Calculated properties

Task: estimate the r2SCAN result for rhombohedral Ba2ZnSi (space group R3m).
Answer: cell volume per atom 37.2 Å^3/atom

Q: What does mBEEF give for Ag2ZnSi2 (space group C2/m)?
A: The N(E) within ~0.4 eV of EF is 0.305 states/eV per atom.

Q: What does r2SCAN+rVV10 give for monoclinic K2TlSnBr6 (space group P2_1/c)?
A: The Vzz(K) is -0.87 ×10²¹ V/m², the asymmetry parameter η of the K EFG tensor is 0.94, the absolute value of the nuclear quadrupole coupling constant of potassium is 1.27 MHz, the highest nuclear quadrupole resonance frequency of potassium is 0.724 MHz, the Vzz(Tl) is 2.57 ×10²¹ V/m² and the asymmetry parameter η of the Tl EFG tensor is 0.64.

Task: estimate the r2SCAN result for orthorhombic Hf3Mn2Co (space group Pmmm).
Answer: slope of ln(magnetic moment) vs. ln(volume) 1.74 and incompressibility K 129 GPa

Q: What does r2SCAN+rVV10 shifted to the HSE06 gap give for tetragonal Rb2Yb2SbP (space group P4mm)?
A: The static index of refraction (electronic only) is 2.55, the electronic contribution to the dielectric constant is 6.50, the refractive index n (λ = 589 nm) is 3.06, the birefringence Δn at long wavelengths is 0.094, the 589 nm birefringence is 0.291 and the energy at which direct absorption first reaches 1 per micrometre is 1.72 eV.

Task: estimate the PBEsol result for cubic FeV (space group Pm-3m) (-2% biaxial strain parallel to (001)).
Answer: softest optical mode frequency at q = 0 (negative if unstable) 209.9 cm⁻¹

Q: What does r2SCAN give for A-La2O3 (T = 300 K)?
A: The lattice thermal conductivity (kL) is 4.1 W/m-K, the isotopically pure lattice thermal conductivity is 4.1 W/m-K, the phonon thermal conductivity for a grain size of 100 nm is 3.2 W/m-K, the thermal diffusivity α (lattice only) is 1.9 mm²/s, the ρc_v is 2.18 MJ/(m³ K) and the Cv-weighted anharmonic phonon linewidth as % of frequency is 3.8.

Q: What does r2SCAN give for orthorhombic Y2RhAgAl4 (space group Amm2)?
A: The reflectivity (450 nm) is 48 %, the reflectivity (550 nm) is 52 %, the reflectivity (633 nm) is 56 % and the reflectivity (650 nm) is 58 %.